Compound  Symmetry  Case  measured  Functional  Remark  Result
hexagonal Th2PtP2  P6_3/mmc, No. 194  -  -  r²SCAN  -  main component Vzz of the EFG tensor at Th -1.47 ×10²¹ V/m²; (Vxx − Vyy)/Vzz at the Th site 0.00; magnitude of the Th quadrupole coupling constant 110 MHz; highest NQR transition frequency for Th 33.1 MHz
rhombohedral Pb2ZrTiO6  R3m, No. 160  point defect Mo(i)  -  DD-RSH-CAM  further charges may be stable  charge-state transition level (4+/6+) referenced to the VBM 1.57 eV; charge-state transition level (4+/6+) under the CBM 2.79 eV; charge-state transition level (+/2+) referenced to the VBM 2.97 eV; charge-state transition level (+/2+) under the CBM 1.38 eV
tetragonal Mn3AgN  P-4m2, No. 115  -  Mn3AgN (Pm-3m): ordered moment 3.1 μB (for Mn)  r²SCAN  -  DOS near EF (about ±0.4 eV) 0.494 states/eV per atom; maximum local spin moment 3.542 μB
K3Al2Sb3  Cmcm  -  -  r2SCAN+rVV10 shifted to the HSE06 gap  -  long-wavelength refractive index 2.87; high-frequency dielectric constant 8.22; real part of the complex refractive index at 589 nm 3.34; birefringence in the long-wavelength limit 0.578; Δn(589 nm) 0.609; photon energy at which the direct absorption coefficient reaches 1 μm⁻¹ 1.13 eV
Rh2PtZn  I-4m2  -  -  r²SCAN  -  PDOS(EF) of rhodium 4d orbitals per eV per atom of Rh 1.16; PDOS(EF) of platinum 5d orbitals per eV per atom of Pt 0.59; PDOS(EF) of zinc 3d orbitals per eV per atom of Zn 0.011
BiNi2TiO6  P1  -  -  r2SCAN+U+rVV10  -  formation energy per atom -1.79 eV atom⁻¹
hexagonal LaInO3  P6_3cm, No. 185  for T = 600 K  -  r²SCAN  -  median heat-carrier MFP 69 nm; median speed of heat-carrying phonons 2.8 km/s; median lifetime of heat-carrying phonons 23 ps
HfTi2Pd4Sb4  Ama2  -  -  r²SCAN  doubtful  harmonic mean of the directional hole effective masses 0.577 m_0